Computed values

Ba2Zn2GeSn (P-6m2) / DFT (r2SCAN) / unit cell volume: 178.4 Å³ / number of atoms in the cell: 6